DFT results

Q: What does r²SCAN+rVV10 give for C$_{8}$H$_{8}$N$_{2}$O (No. 2)?
A: The nearest neighbours (H–N) is 1.04 Å, the nearest neighbours (C–H) is 1.08 Å, the nearest neighbours (C–N) is 1.16 Å, the nearest neighbours (C–O) is 1.25 Å and the nearest neighbours (C–C) is 1.38 Å.

Q: What does r²SCAN with HSE06 band edges give for O incorporated on the N sublattice (O$_\text{N}$) in VBa$_{2}$N$_{3}$ (No. 64) (Wyck. 8f, x/a = 0, y/b = 0.1, z/c = 0.37) (remark: further charges may be stable)?
A: The transition level above valence band (+1/0) is 2.33 eV.

Q: What does r²SCAN give for LiPd$_{3}$La$_{4}$ (No. 25)?
A: The energy of formation is -0.6 eV/atom.

Task: estimate the r²SCAN+rVV10 result for Cs2Rb2CdAs2 (R-3m).
Answer: mean Bader charge (Cs) 0.69 e, mean Bader charge (Rb) 0.73 e, mean Bader charge (Cd) -0.06 e and mean Bader charge (As) -1.39 e

Q: What does MACE-MPA-0 (machine-learned potential) give for MgGa5O8 (F-43m)?
A: The bulk modulus is 141 GPa.

Q: What does r²SCAN give for the (0 0 1) facet of SnMgP$_{2}$ (No. 122) (outermost layer half a plane of P, subsurface MgSn, from the bulk band edges)?
A: The surface ionization energy is 5.7 eV.

Q: What does r²SCAN give for Ta$_{2}$Ca$_{3}$Na$_{2}$O$_{9}$ (No. 155)?
A: The mean Bader charge (Na) is 0.89 e, the mean Bader charge (Ca) is 1.58 e, the mean Bader charge (Ta) is 2.89 e and the mean Bader charge (O) is -1.37 e.

Task: estimate the r²SCAN result for RhMoW (No. 107).
Answer: field gradient Vzz (Rh) -1.86 ×10²¹ V/m² and field gradient's asymmetry (Rh) 0.00

Task: estimate the HSE06 result for the (1 1 0) facet of pseudowollastonite-type strontium metasilicate (outermost layer half a plane of Sr, subsurface O, from the bulk band edges).
Answer: surface ionization energy 6.9 eV

Q: What does r²SCAN+rVV10 give for K2TlRuBr6 (P-1)?
A: The sizes of spin moments (with spin-orbit coupling, Ru) is 0.77 μB.

Task: estimate the r²SCAN result for SnGeSi$_{4}$ (No. 119) ((001)-plane biaxial strain: -0.75%).
Answer: volume 22 Å³/atom

Q: What does r²SCAN+rVV10 give for the (0 0 1) facet of InCd$_{2}$LiTe$_{4}$ (No. 121)?
A: The surface energy is 0.5 J/m2.

Q: What does r²SCAN+rVV10 give for Ge$_{2}$SiSe$_{6}$ (No. 15)?
A: The lattice thermal conductivity along a at 300 K by the Boltzmann equation in r2SCAN is 1.24 W/(m K), the lattice thermal conductivity along b at 300 K by the Boltzmann equation in r2SCAN is 0.89 W/(m K), the lattice thermal conductivity along c at 300 K by the Boltzmann equation in r2SCAN is 0.93 W/(m K), the free path beyond which half of the heat is carried at 300 K by the Boltzmann equation in r2SCAN is 14.0 nm, the mean lattice thermal conductivity with one isotope of each element at 300 K by the Boltzmann equation in r2SCAN is 1.04 W/(m K) and the share of the heat-carrying phonons' scattering that is by four-phonon collisions at 300 K by the Boltzmann equation in r2SCAN is 21.4 %.

Q: What does AFQMC give for Mg$_{4}$AsPN$_{6}$ (No. 8)?
A: The cohesive energy is 4.396 eV/atom.

Task: estimate the r²SCAN result for MoCr$_{3}$Nb$_{2}$ (No. 166) ((0001)-plane biaxial strain: +1%).
Answer: lowest optical phonon at the zone centre (negative if imaginary) 159.9 cm⁻¹

Task: estimate the r²SCAN result for Ga$_{3}$CoZr$_{3}$ (No. 12).
Answer: elastic constant (C46) -4.3 GPa

Q: What does r²SCAN give for NiHfScSi$_{2}$ (No. 12)?
A: The states at Fermi level with spin-orbit coupling is 0.40 per eV per atom and the cohesive energy with spin-orbit coupling is 5.68 eV/atom.

Q: What does r²SCAN give for HfGa$_{2}$O$_{5}$ (No. 14)?
A: The energy of formation is -2.7 eV/atom.

Task: estimate the DSH result for In$_{3}$Ag$_{2}$LiO$_{6}$ (No. 12).
Answer: theoretical band gap 2.9 eV

Q: What does r²SCAN give for La4As3O4 (Amm2)?
A: The states at the Fermi level is 0.074 per eV per atom.

Task: estimate the HSE06 result for BaLi$_{2}$SiS$_{4}$ (No. 121).
Answer: theoretical least direct gap 3.71 eV and theoretical band gap with spin-orbit coupling 3.71 eV

Task: estimate the r²SCAN result for LaYNi2Ge2 (P-3m1).
Answer: field gradient Vzz (Ni) 3.10 ×10²¹ V/m², field gradient's asymmetry (Ni) 0.00, quadrupole coupling size (Ni) 12.1 MHz, highest NQR line (Ni) 6.07 MHz, field gradient Vzz (Ge) 3.47 ×10²¹ V/m² and field gradient's asymmetry (Ge) 0.00

Q: What does r²SCAN give for a neutral vacant Cr site (VCr) in spinel cadmium chromite?
A: The change of the net moment by a vacancy is 4 μB.

Q: What does r²SCAN+U give for Gd7V8MoF48 (C2/m)?
A: The energy of formation is -3.6 eV/atom.